Calculated properties

LDA against the same structure gives CaBe2Ge2-type YIr2Si2 (compare: structure) a relative energy ΔE_LDA with respect to the trial's reported lower-energy structure of 27 meV atom⁻¹.